First-principles data

Q: What does PBEsol give for Sr₃Ga₃Si₂GeH₃ in R3, No. 146?
A: The transverse wave speed cT in a polycrystalline solid is 3.111 km s⁻¹ and the Debye temperature from elastic constants is 387.5 K.

Q: What does SevenNet-l3i5 (machine-learned potential) give for PrFe₂GaSb in I4mm, No. 107 (remark: doubtful: it relaxed to a cell whose proportions differ from the given one's by over 8%)?
A: The average volume per atom is 19 Å^3/atom.

Task: estimate the SevenNet-l3i5+D3(BJ) (machine-learned potential) result for a 2D sheet of BiTeCl in P6₃mc, No. 186 (2 layers thick).
Answer: cleaving energy 0.3 J/m^2

Q: What does r2SCAN+D4 give for (C₄H₄N₂)(C₂I₂) in C2/m, No. 12?
A: The magnetization M is 0.0 μ_B/atom.

Task: estimate the PBEsol result for V3Co in Pm-3n (on the lattice of V3Ir).
Answer: average distance from each atom to its closest neighbor 2.434 angstrom and average of the 12 shortest interatomic distances from the Co site 2.644 angstrom

Task: estimate the PBE+D3(BJ) result for a 2D sheet of 1T-TiSe₂ in P3̄m1, No. 164 (4 layers thick).
Answer: cleaving energy 0.6 J/m^2

Task: estimate the PBEsol result for BaCo₂Ga₉ in P6/mmm, No. 191.
Answer: resistivity ρ at 300 K 22 μΩ-cm

Q: What does r2SCAN give for SrInSi in P6₃/mmc, No. 194?
A: The ρ is 4.63 g/cm³, the formation energy with respect to competing phases is 76 meV per atom, the cohesive energy per atom is 3.40 eV/atom and the D(EF) is 0.31 per eV per atom.

Task: estimate the r2SCAN result for HBO₂ in R3, No. 146.
Answer: formation enthalpy -2.0 eV/atom
When HBO2 (phase not stated) is measured, the formation enthalpy is -794.25 kJ/mol (298.15 K).

Q: What does isotropic Eliashberg theory in PBEsol give for CsCl-type MgTl?
A: The superconducting transition temperature from isotropic Eliashberg theory is 1.7 K.
Experiment gives MgTl (Pm-3m) a superconducting temperature of 2.75 K.

Task: estimate the r2SCAN+rVV10 result for KSrP in P6̄2m, No. 189.
Answer: ρ 2.83 g/cm³, formation energy with respect to competing phases 97 meV per atom and cohesive energy per atom 2.97 eV/atom

Q: What does r2SCAN give for GdRe₄GeSi in Amm2, No. 38?
A: The calculated electronic band gap is 0.0 eV.